compound; space group; case; theory; result
YCuS2; Pnma; at 300 K; r2SCAN; "a-axis phonon thermal conductivity κph 1.8 W/m·K; LTC along the b-axis 2.0 W/m·K; phonon thermal conductivity parallel to c 1.5 W/m·K"
BaPbBO₃Br; P3, no. 143; -; LDA; "arithmetic mean of the Voigt and Reuss shear moduli 10.83 GPa; Young's modulus (Voigt–Reuss–Hill average) 28.99 GPa; maximum zone-centre vibrational frequency of the computational cell 1236 cm⁻¹; Poisson's ratio (Hill) 0.339; longitudinal sound speed in the polycrystalline material 2.857 km/s; S-wave velocity of the polycrystalline material 1.411 km/s"
SrSnS₂F; P4/nmm, no. 129; -; r2SCAN; "position of the reflectivity dip 520 nm; R at the reflectance dip 14 %"
Pb2MnReO6; I4mm; -; r²SCAN+U; largest local spin moment inside an integration sphere 4.01 μ_B
Ti6V7; R-3m; -; r2SCAN; "CIELAB lightness L* 84; CIELAB a* (+ red, − green) -2; CIE b* 2; CIELAB chroma C* 3"
ZnGaON; Pmc2₁, no. 26; at T = 600 K; r2SCAN; "wavenumber below which vibrational modes carry 50% of the heat current 65 cm⁻¹; wavenumber below which vibrational modes carry 90% of the heat current 179 cm⁻¹"
InZr₃N₂; P6₃/mmc, no. 194; -; r2SCAN; "superconducting energy gap 1.0 meV; spread in the pairing gap Δ 63 %; London magnetic penetration depth 96 nm; coherence length ξ 36 nm; electronic specific heat coefficient γ including electron-phonon enhancement 12 mJ/(K² mol of formula units); density of states at the Fermi level for both spins 0.50 per eV per atom"
Mo2Co3Ir3; P-6m2; -; r2SCAN; formation enthalpy -0.1 eV atom⁻¹
AgAuSe₄; P2/c, no. 13; -; HSE06; "computed direct band gap 1.34 eV; computed SOC-corrected band gap 0.59 eV; computed minimum direct band gap with spin-orbit coupling 1.35 eV"
EuGe₃; P6₃/mmc, no. 194; -; r2SCAN; "first moment of the normalized europium partial phonon density of states 78 cm⁻¹; first moment of the normalized germanium partial phonon density of states 126 cm⁻¹"
BaYRe₄P₄; P4/mmm, no. 123; at 3 GPa; PBEsol; cell volume per atom 18 Å^3/atom
ScCo4Zn8; I4/mmm; -; r2SCAN; formation enthalpy -0.1 eV atom⁻¹